Simulation summary

* triclinic NbBr5 (niobium pentabromide) (space group P-1): r2SCAN+D4 ρ 4.29 g cm⁻³, energy above the convex hull of competing phases -109 meV per atom; vs observed: NbBr5 (phase not stated): density 4.44 g/cm³
* ScAlSe3 (space group R3c): HSE06 calculated band gap Eg 2.22 eV
* cubic NaNiBO3 (space group P213): r2SCAN+U, at 300 K with vibrations mean atomic volume at T = 300 K including lattice vibrations from r2SCAN with a Hubbard U correction 11.42 A^3/atom
* monoclinic As3PO2S4 (space group P21/m): r2SCAN+D4 calculated minimum direct band gap 2.51 eV
* tetragonal BaLa2Mo2O3N4 (space group I4/mmm): r2SCAN+rVV10 calculated band gap Eg 0.00 eV
* NaCl-type scandium monosulfide, under uniaxial strain of +2.4% in the [001] direction, other dimensions fixed: optB86b-vdW near-Fermi-level density of states (DOS, window half-width ≈ 0.2 eV) 0.531 states/eV per atom, average Fermi velocity 7.119 10⁵ m/s, Drude plasma energy ħω_p averaged over directions 6.628 eV, ħω_p,ab 6.704 eV, ħω_p,c 6.472 eV, ρ0λ averaged over transport directions 8.553 10⁻¹⁶ Ω m²
* orthorhombic LuSI (space group Pmmn): r2SCAN, averaged at 300 K avg. mh* 0.56 mₑ
* rhombohedral BaSrPt (space group R3m): r2SCAN formation energy per atom -0.70 eV per atom
* monoclinic Ga3I2Br (space group Cm): r2SCAN+rVV10 formation energy per atom -0.46 eV per atom
* orthorhombic ZnAlSbSe (space group Pmn21): r2SCAN high-frequency dielectric constant ε∞ (r2SCAN) 8.37
* tetragonal KAlGe (space group P4/nmm): HSE06 calculated band gap Eg 0.00 eV
* antiperovskite Fe3NiN: PBE V/N 10.7 A^3/atom